DFT results

According to DFT-r2SCAN, Sr5V3O12(O2) (P63/m) has a hydrostatic bulk modulus of 72.1 GPa. At the r2SCAN+D3(BJ) level, phosphorus pentaiodide (P4/nmm) shows a volume of 40.0 Å³ per atom. According to DFT-r2SCAN, SrHfGe2O7 (C2) has an elastic constant (C46) of 20.4 GPa. According to DFT-r2SCAN, AgGeF6 (P-1) has an elastic constant (C45) of 3.3 GPa, an elastic constant (C46) of 11.2 GPa and an elastic constant (C56) of 15.3 GPa. At the DFT-r2SCAN level, ScAuIn (P-62c) shows an electrons per atom (filled shells, In 5p) of 2.6 and a band centre from the Fermi level (filled shells, In 5p) of -3.00 eV. According to DFT-r2SCAN, Sc3Cu3Zn8 (Immm) has a nearest neighbours (Cu–Zn) of 2.40 Å, a nearest neighbours (Zn–Zn) of 2.42 Å, a nearest neighbours (Sc–Cu) of 2.86 Å and a nearest neighbours (Sc–Zn) of 2.91 Å. According to r2SCAN+rVV10, Ba2Au2SbAs (P-6m2) has a states at the Fermi level of 0.057 per eV per atom. According to DFT-r2SCAN, La8Al3Ge9 (C2/m) has an electrons per atom (filled shells, La 5d) of 2.2, a band centre from the Fermi level (filled shells, La 5d) of -1.96 eV, an electrons per atom (filled shells, La 4f) of 0.1, a band centre from the Fermi level (filled shells, La 4f) of -1.46 eV, an electrons per atom (filled shells, Al 3p) of 2.0 and a band centre from the Fermi level (filled shells, Al 3p) of -2.80 eV. According to DFT-r2SCAN, Mg2Zn3SSe4 (R3m) has a volume of 23.4 Å³ per atom. According to DFT-r2SCAN, Mg6RhIr (Pmm2) has a shear modulus of 26.9 GPa, a Young's modulus of 72.8 GPa, a Poisson ratio of 0.35, a density of 5.33 g/cm³, a hydrostatic bulk modulus of 81.9 GPa and a universal anisotropy index of 1.6. According to DFT-PBEsol, SnSi6Ge5 (P1) has a calculated band gap of 0.29 eV. According to DFT-r2SCAN, Nd2Co2In (P4/mbm) has a bulk modulus of 64 GPa. At the r2SCAN+rVV10 level, SrTa4S8 (P-1) shows a states at the Fermi level per eV per atom of its element (Sr 4d) of 0.067, a states at the Fermi level per eV per atom of its element (Ta 5d) of 0.88 and a states at the Fermi level per eV per atom of its element (S 3p) of 0.12. According to r2SCAN+rVV10, Cs2KCuCl6 (Fm-3m) has a volume of 29.2 Å³ per atom. According to r2SCAN with HSE06 band edges, TiSnO4 (I41md) (remark: only lower bounds) has a p type limit above valence band of 1.24 eV and a n type limit below conduction band of -0.26 eV. At the r2SCAN+rVV10 level, amorphous Ge39P12Se27S22 (remark: a learned potential made the glass; this method failed its lab check; its conductivities tend to be low) shows a Allen-Feldman thermal conductivity (100 K) of 0.176 W/(m K), a Allen-Feldman thermal conductivity (150 K) of 0.192 W/(m K), a Allen-Feldman thermal conductivity (200 K) of 0.200 W/(m K), a Allen-Feldman thermal conductivity (250 K) of 0.203 W/(m K), a Allen-Feldman thermal conductivity (400 K) of 0.208 W/(m K) and a Allen-Feldman thermal conductivity (500 K) of 0.209 W/(m K). At the DFT-r2SCAN level, MnAl3Ge (F-43m) shows a calculated band gap of 0.00 eV. At the DFT-r2SCAN level, LaRuGa2 (P21/m) shows an electrons per atom (filled shells, La 5d) of 2.2, a band centre from the Fermi level (filled shells, La 5d) of -2.77 eV, an electrons per atom (filled shells, La 4f) of 0.3, a band centre from the Fermi level (filled shells, La 4f) of -1.55 eV, an electrons per atom (filled shells, Ru 4d) of 7.4 and a band centre from the Fermi level (filled shells, Ru 4d) of -2.13 eV. At the DFT-r2SCAN level, PdCu6Au (P4/mmm) shows an interband ε2 (0.5 eV) of 69, an interband ε2 (0.75 eV) of 91, an interband ε2 (1 eV) of 34, an interband ε2 (1.25 eV) of 18, an interband ε2 (1.5 eV) of 16 and an interband ε2 (2 eV) of 12. According to r2SCAN+SOC, CrMoSiO6 (P42nm) has an orbital moments (spins along c, Cr) of -0.028 μB, an orbital moments (spins along c, Mo) of -0.041 μB, an orbital moments (spins along a, Cr) of -0.024 μB and an orbital moments (spins along a, Mo) of -0.032 μB. At the DFT-r2SCAN level, Cs4Mg2Cd2AsP3 (Fmm2) (remark: doubtful) shows a hole mass (harmonic mean over directions) of 0.634 m_e. At the DFT-r2SCAN level, skutterudite iridium triantimonide shows an electron density of states mass of 0.43 m_e, an effective density of conduction states at 300 K of 7e+18 per cm³, a distance to the next conduction band of 0.00 eV, a hole mass of 0.068 m_e, a hole density of states mass of 0.058 m_e and an effective density of valence states at 300 K of 3.5e+17 per cm³. When it is measured, the hole mass is 0.17 m_e. At the DFT-r2SCAN level, SrCuGe (P-6m2) shows a density of states within about 0.2 eV of the Fermi level of 0.564 states/eV per atom, a mean Fermi velocity of 5.137 10⁵ m/s, a Drude plasma energy (mean over directions) of 4.783 eV, a Drude plasma energy (in the basal plane) of 5.673 eV, a Drude plasma energy (along c) of 2.069 eV and a resistivity times mean free path, ρλ (mean over directions) of 14.96 10⁻¹⁶ Ω m². According to r2SCAN+rVV10, an In(110)/TlI(111) junction has a shortest distance across of 3.52 Å and an interface dipole of -0.11 eV. According to DFT-r2SCAN, Zn4S2SeTe (Pm) (-1.6% uniaxial deformation along [100]) has a static dielectric constant of 9.3. At the DFT-r2SCAN level, Ca2RhZn2 (Immm) shows a bulk modulus of 55 GPa. At the r2SCAN+rVV10 level, Ag6TiCl12 (R-3) shows a states at the Fermi level per eV per atom of its element (Ag 4d) of 0.63, a states at the Fermi level per eV per atom of its element (Ti 3d) of 0.26 and a states at the Fermi level per eV per atom of its element (Cl 3p) of 0.41. According to DFT-HSE06, Ba4P2O (I4mm) has an electronic permittivity of 6.88, a refractive index of 2.62, a birefringence of 0.030, a reflectance below the gap of 0.201 and an electronic polarisability of 34.6 Å³ per formula unit. At the DFT-r2SCAN level, LuAlSi2O7 (C2) shows a volume of 10.8 Å³ per atom. According to DFT-r2SCAN, K3Nb3Si2O13 (P-62c) has a nearest neighbours (Si–O) of 1.61 Å, a nearest neighbours (Nb–O) of 1.95 Å and a nearest neighbours (K–O) of 2.84 Å. At the r2SCAN+rVV10 level, the (100) surface of Ca2GeO4 (Fd-3m) (atoms: as cut) shows a surface semilocal ionisation energy of 6.02 eV and a surface semilocal electron affinity of 3.07 eV. According to rev-vdW-DF2, AlB2-type HfB2 (P6/mmm) (-1.5% uniaxial strain along [11-20]) has a density of states within about 0.2 eV of the Fermi level of 0.093 states/eV per atom, an energy relative to the unstrained cell of 4.023 meV/atom and a uniaxial stress, positive in tension of -8.895 GPa.